Computed values

| Formula | Symmetry | Functional | Result |
|---|---|---|---|
| Zr3Ni4Si3Ge | Imm2 | GGA-PBEsol | unit cell volume 310.9 Å³; number of atoms in the cell 22; volume per atom 14.13 Å³ |
| La3Al2Sn2 | Immm | r2SCAN meta-GGA | cell volume V (14 atoms) 409.4 Å³; volume per atom 29.24 Å³ |
| Tl2PbO2 | Cm | rev-vdW-DF2 | unit cell volume (Z = 2) 214.8 Å³ |
| orthorhombic Co$_2$Hf$_6$Pt | Immm, No. 71 | r2SCAN meta-GGA | conventional cell volume 669.2 Å³; number of formula units Z 4 |
| trigonal Cs$_3$Hf$_8$N$_{24}$RbSc$_{12}$ | P-3m1, No. 164 | r2SCAN meta-GGA | conventional cell volume 632.6 Å³; number of formula units Z 1 |
| trigonal CaSn$_2$ | P-3m1, No. 164 | HSE06 hybrid DFT | conventional cell volume (3 atoms) 91.58 Å³; volume per atom 30.53 Å³ |
| rhombohedral O$_8$SiTi$_3$ | R-3, No. 148 | PET-OMat-S+D3(BJ) (machine-learned potential) | conventional cell volume (hexagonal axes) 325.6 Å³; number of formula units Z 3 |
| rhombohedral NiO$_4$Pb$_3$ | R-3c, No. 167 | GGA-PBEsol | unit cell volume (hexagonal axes) 755.8 Å³; number of formula units Z 6; volume per atom 15.74 Å³ |
| tetragonal Ir$_4$Ni$_4$Pd | I4/mmm, No. 139 | HSE06 hybrid DFT | unit cell volume 234.9 Å³; number of formula units Z 2 |
| monoclinic HfMgO$_7$Si$_2$ | C2, No. 5 | GGA-PBEsol | cell volume V (22 atoms) 250.9 Å³ |
| Tl2AgScF6 | Fm-3m | r2SCAN+rVV10 | unit-cell volume 668.0 Å³; number of formula units Z 4; volume per atom 16.70 Å³ |
| hexagonal MgS | P6$_3$mc, No. 186 | GGA-PBEsol | conventional cell volume 180.2 Å³; number of atoms in the cell 8 |
| CsTaO2Br2 | P-62m | r2SCAN+rVV10 | cell volume V 446.2 Å³; number of formula units Z 3; volume per atom 24.79 Å³ |
| ScGaBN3 | P-3m1 | PET-OMat-S (machine-learned potential) | conventional cell volume (Z = 2) 131.8 Å³ |
| AuInSn2 | P4/mmm | MS2 | unit cell volume 93.35 Å³; number of formula units Z 1 |
| spinel Mn$_2$O$_4$Zn | - | r2SCAN+U | conventional cell volume (Z = 4) 303.2 Å³ |
| trigonal CCr$_2$ | P-3m1, No. 164 | r2SCAN meta-GGA | volume of the unit cell (3 atoms) 29.13 Å³ |
| LaYB4C4 | P4/m | r2SCAN meta-GGA | unit cell volume (10 atoms) 109.5 Å³ |
| orthorhombic GeSi$_3$ | Fmm2, No. 42 | PET-MAD-S 1.6 (machine-learned potential) | volume of the conventional unit cell (16 atoms) 350.8 Å³; volume per atom 21.93 Å³ |
| cubic Ba$_3$Ga$_4$Ni$_4$ | I-43m, No. 217 | r2SCAN meta-GGA | unit cell volume (Z = 2) 460.9 Å³ |
| tetragonal BrHSTl$_2$ | P4mm, No. 99 | PET-OMat-S (machine-learned potential) | cell volume V 141.9 Å³; number of atoms in the cell 5 |
| monoclinic CO$_6$Zr$_2$ | C2/m, No. 12 | r2SCAN+rVV10 | conventional cell volume (Z = 4) 459.4 Å³ |
| AuIn4 | Ccce | MACE-MPA-0 (machine-learned potential) | cell volume V (Z = 4) 513.4 Å³; volume per atom 25.67 Å³ |
| Y3Co2Ge2 | Pbcm | GGA-PBE | unit cell volume (Z = 4) 546.6 Å³ |